heidornite (Na2Ca3B5O8(SO4)2(OH)2Cl), La-for-Ca substitution (La_Ca), site 8f at 0.09 0.26 0.6 by r2SCAN with HSE06 band edges => transition level above valence band (+1/0) 6.05 eV, transition level below conduction band (+1/0) 1.46 eV, transition level above valence band (0/-1) 6.40 eV, transition level below conduction band (0/-1) 1.11 eV
Cu3P4S3Br3 in Pnma, Se on Br's site, site 8d at 0.2 0.05 0.84 by r2SCAN with HSE06 band edges (remark: further charges may be stable) => zero phonon line (electron capture at charge 0) 1.40 eV, relaxation energy (electron capture at charge 0) 0.21 eV, mean phonon energy (electron capture at charge 0) 27 meV, lower bound on the Huang Rhys factor (electron capture at charge 0) 7.8, classical barrier to nonradiative capture (electron capture at charge 0) 1.67 eV, emission peak if radiative (electron capture at charge 0) 1.19 eV
Ba3P4 in Fdd2 by HSE06 => calculated least direct gap 1.09 eV, calculated band gap with spin-orbit coupling 1.09 eV
In2F3 in C2/m by r²SCAN => shear modulus 18 GPa, Young's modulus 46 GPa
La2GdSbO7 in Imma by r²SCAN => mean Bader charge (La) 2.17 e, mean Bader charge (Gd) 2.16 e, mean Bader charge (Sb) 3.05 e, mean Bader charge (O) -1.37 e
tetragonal lead titanium oxide in P4mm, +2.25% shear strain between [001] and [100] by LDA => mean electronic relative permittivity 6.562, long-wavelength refractive index (mean over directions) 2.562 [experiment: unstrained PbTiO3 (P4mm): electronic permittivity 7 (300 K); unstrained PbTiO3 (tetragonal, P4mm): refractive index 2.75 (at 589 nm)]
SrYPt2Zn2 in P-3m1 by PET-OMat-S (machine-learned potential) => lowest optical phonon at the zone centre (negative if imaginary) 63.87 cm⁻¹
metallic lead (Pb) in I4/mmm by r²SCAN => density of states within about 0.4 eV of the Fermi level 0.488 states/eV per atom, shear modulus (Hill average) 10.49 GPa, Young's modulus (Hill average) 29.16 GPa, elastic constant C11 60.80 GPa, elastic constant C12 31.05 GPa, elastic constant C13 41.26 GPa [experiment: Pb (Fm-3m): shear modulus 5.59 GPa (cast), Young's modulus 15.7 GPa (polycrystal, rolled)]
Na2NpSnO6 in P21/c by r2SCAN+U => field gradient Vzz (Na) -0.68 ×10²¹ V/m², field gradient's asymmetry (Na) 0.28, quadrupole coupling size (Na) 1.71 MHz, highest NQR line (Na) 0.864 MHz, field gradient Vzz (Sn) 1.23 ×10²¹ V/m², field gradient's asymmetry (Sn) 0.92
Sr4Mg5La in P4/mmm by MACE-MPA-0 (machine-learned potential) => bulk modulus 22 GPa
CsCrP2Se5S2 in C2 by r2SCAN+rVV10 shifted to the HSE06 gap => refractive index at 589 nm (perpendicular to the ab plane) 2.45, refractive index at 589 nm (along b) 2.67, refractive index at 589 nm (along a) 2.81
Cr5Se8 in C2/m by r²SCAN => elastic constant (C46) -3.4 GPa